cubic ZrB; DFT (PBEsol); elastic constant C44: 55.39 GPa; Poisson's ratio (Hill average): 0.282; longitudinal speed of sound in a polycrystal: 6.963 km/s; transverse speed of sound in a polycrystal: 3.838 km/s; elastic Debye temperature: 523.5 K
AlBaGe in I4_1md, No. 109; DFT (PBEsol); volume: 27.1 Å³/atom
NaBi in P4/mmm; r2SCAN meta-GGA; density: 6.82 g/cm³; energy above competing phases: -45 meV/atom; cohesive energy: 2.07 eV/atom; states at Fermi level: 0.33 per eV per atom; vs experiment: density 6.65 g/cm³ (X-ray)
BaCaAs in I4/mmm; r²SCAN+rVV10; energy above competing phases: 2 meV/atom; states at Fermi level: 0.23 per eV per atom
Ir4Os2TaZr in I4/mmm, No. 139; DFT (PBE); density: 19.16 g/cm³; energy above competing phases: 57 meV/atom; cohesive energy: 8.07 eV/atom; states at Fermi level: 0.77 per eV per atom
Cu2NpGe2 in I4/mmm, No. 139; DFT (PBE); volume: 17.2 Å³/atom
BeB2C2 in Pmmn, No. 59; r2SCAN meta-GGA; energy of formation: -0.15 eV/atom
InGaAlAs3 in Imm2; PET-OMAD-S (machine-learned potential); lowest optical phonon at the zone centre (negative if imaginary): 53.85 cm⁻¹
Cs2Se3S2 in Cm, No. 8; r²SCAN+rVV10; net moment: 0.00 μB/atom
HgCd2S3 in P3m1, No. 156, +1% equibiaxial strain in (0001); DFT (PBEsol); hole mass (harmonic mean over directions): 0.137 m_e; energy relative to the unstrained cell: 1.403 meV/atom; mean in-plane stress, positive in tension: 0.998 GPa
Li7NBr4 in Imm2, No. 44; r²SCAN+rVV10; volume: 18.5 Å³/atom
A15 SnV3; DFT (PBEsol); lowest optical phonon at the zone centre (negative if imaginary): 92.13 cm⁻¹
PdRb2O2 in Immm, No. 71; DFT (PBEsol); density: 5.88 g/cm³
LaKGeSe4 in P2_1, No. 4; DFT (PBE); density: 4.26 g/cm³; energy above competing phases: -20 meV/atom; cohesive energy: 3.96 eV/atom
NaTaS2 in P63/mmc; HSE06 hybrid DFT; calculated least direct gap: 1.92 eV
AlSiCN in R3m, No. 160; r²SCAN+D4; net moment: 0.00 μB/atom
SrHCl in P4/nmm, No. 129; DFT (PBE); lowest optical phonon at the zone centre (negative if imaginary): 96.18 cm⁻¹; mean electronic relative permittivity: 3.511; long-wavelength refractive index (mean over directions): 1.874; birefringence (extraordinary less ordinary index): -0.005
Al3Fe8V5 in Pm-3m, No. 221; r2SCAN meta-GGA; energy of formation: -0.18 eV/atom
ordered Sc0.75Al0.25N in P-6m2, No. 187; DFT (PBEsol); volume: 12.4 Å³/atom
Te in P3_121, No. 152, Cl at a substitutional site, 1/27 substitution; WC; calculated gap between filled and empty levels: 0.000 eV
HfZrSe4 in C2/m, sheet, 2 layers; PBE+D3(BJ); surface ionization energy: 5.46 eV
ordered Ge0.5Si2.5N4 in I-4, No. 82; DFT (PBEsol); static permittivity: 9.9
ReMnNdO6 in P2_1, No. 4; r²SCAN+U (remark: 4f moments left out); largest atomic moment: 4.08 μB; magnetisation: 0.00 T; lead of parallel spins over the best other order: -13 meV per magnetic atom
PdIrLi2 in P-6m2, No. 187; r2SCAN meta-GGA; density: 9.70 g/cm³; energy above competing phases: 28 meV/atom; cohesive energy: 3.91 eV/atom